First-principles data

Sc2IrGe2 [C2/m] was studied in r²SCAN, where its interband ε2 (0.5 eV) equals 40, its interband ε2 (0.75 eV) equals 30, its interband ε2 (1 eV) equals 25, its interband ε2 (1.25 eV) equals 23, its interband ε2 (1.5 eV) equals 19 and its interband ε2 (2 eV) equals 19.
Y₂AuZn₇ [P4̄m2] was studied in r²SCAN, where its interband ε2 (0.5 eV) equals 89, its interband ε2 (0.75 eV) equals 46, its interband ε2 (1 eV) equals 29, its interband ε2 (1.25 eV) equals 20, its interband ε2 (1.5 eV) equals 12 and its interband ε2 (2 eV) equals 7.6.
Ir₂Te₃ [R3̄c] was studied in r²SCAN, where its interband ε2 (0.5 eV) equals 6.6, its interband ε2 (0.75 eV) equals 6.1, its interband ε2 (1 eV) equals 15, its interband ε2 (1.25 eV) equals 25, its interband ε2 (1.5 eV) equals 21 and its interband ε2 (2 eV) equals 17.
Ag₂Au₉Ga [P4/mmm] was studied in r²SCAN, where its interband ε2 (0.5 eV) equals 102, its interband ε2 (0.75 eV) equals 36, its interband ε2 (1 eV) equals 17, its interband ε2 (1.25 eV) equals 12, its interband ε2 (1.5 eV) equals 8.1 and its interband ε2 (2 eV) equals 4.6.